At the r2SCAN meta-GGA level, Sc2CSe in P63/mmc shows a theoretical band gap of 0.00 eV.

According to r2SCAN meta-GGA, V5P3 in P6_3/mcm has a states at the Fermi level of 0.78 per eV per atom.

At the MEAM (force field) level, fluorite-type PtAl2 in Fm-3m (-2.4% uniaxial strain along [111]) shows a lowest optical phonon at the zone centre (negative if imaginary) of 333.7 cm⁻¹.

At the r2SCAN+U level, MgFeAs2O7 in P2_1/c shows an electrons per atom (filled shells, O 2p) of 5.1 and a band centre from the valence band top (filled shells, O 2p) of -4.34 eV.

According to r2SCAN+rVV10, rucklidgeite (PbBi2Te4) in R-3m has an electrons per atom (filled shells, Te 5s) of 1.8, a band centre from the valence band top (filled shells, Te 5s) of -10.80 eV, an electrons per atom (filled shells, Te 5p) of 4.4 and a band centre from the valence band top (filled shells, Te 5p) of -2.28 eV.

According to r2SCAN meta-GGA, the Cu_Mg + Mg_Cu antisite pair in güggenite (Cu2MgO3) (charge: 0) has an energy to exchange two nearby atoms of 0.82 eV.

According to r2SCAN+rVV10, Ba2HI2F in P-4m2 (at 600 K) has a lattice thermal conductivity (a) of 1.2 W/(m K), a lattice thermal conductivity (b) of 1.2 W/(m K) and a lattice thermal conductivity (c) of 0.68 W/(m K).

At the r2SCAN meta-GGA level, IrAgCu2 in P4/mmm (at 2.5 GPa) shows a density of states within about 0.2 eV of the Fermi level of 0.868 states/eV per atom and a mean Fermi velocity of 3.623 10⁵ m/s.

At the r2SCAN meta-GGA level, Fe5Ga3Si2 in Cmcm shows an electrons per atom (filled shells, Si 3p) of 3.0 and a band centre from the Fermi level (filled shells, Si 3p) of -4.31 eV.

At the r2SCAN with HSE06 band edges level, a H interstitial in Ge2SiO6 in C2/c shows a zero phonon line (hole capture at charge -1) of 4.14 eV, a relaxation energy (hole capture at charge -1) of 2.47 eV, an emission peak if radiative (hole capture at charge -1) of 1.66 eV and an emission width at 300 K (hole capture at charge -1) of 0.94 eV.

According to r2SCAN+rVV10 with HSE06 band edges, an O substitutional on Te in ZnTe (zinc telluride) in F-43m has a unpaired electrons (charge 0) of 0.00, a unpaired electrons (charge -1) of 1 and a unpaired electrons (charge -2) of 0.00.

Experiment gives BaY2S4 (Pnma) a density of 4.03 g/cm³ (CaFe2O4 type, X-ray density). According to r2SCAN+rVV10, BaY2S4 in Pnma has an energy above hull of 0.0 meV/atom, a cohesive energy of 5.83 eV/atom and a density of 4.13 g/cm³.

According to r2SCAN meta-GGA, La4Au2N in Cmce has a mean Bader basin volume (La) of 24.9 Å³, a mean Bader basin volume (Au) of 39.1 Å³ and a mean Bader basin volume (N) of 15.4 Å³.

At the r2SCAN meta-GGA level, a dilute Ba impurity in hcp hafnium in P6_3/mmc (remark: it replaces Hf) shows a heat of solution from its element of 3.01 eV, a heat of solution at saturation of 3.01 eV and a change of volume of 11.8 Å³ per solute atom.

According to rev-vdW-DF2, a 2D form of PdNb2S6 in C2/m (2 layers) has a density of states within about 0.2 eV of the Fermi level of 0.161 states/eV per atom.

According to optB88-vdW, an I substitutional on Se in TaMo3S6Se2 in P-6m2 (1 in 8) has a density of states within about 0.4 eV of the Fermi level of 0.181 states/eV per atom.